Computed values

monoclinic CaSb<sub>2</sub>S<sub>4</sub> (space group C2) / r2SCAN and r2SCAN+rVV10 (remark: signs depend on the cell's orientation) / electrons' part of the Pockels coefficient (r63): 0.39 pm/V / electrons' part of the Pockels coefficient (r41): 0.40 pm/V / electrons' part of the Pockels coefficient (r22): -0.97 pm/V / electrons' part of the Pockels coefficient (r32): 0.44 pm/V / electrons' part of the Pockels coefficient (r12): -0.40 pm/V / electrons' part of the Pockels coefficient (r61): -0.56 pm/V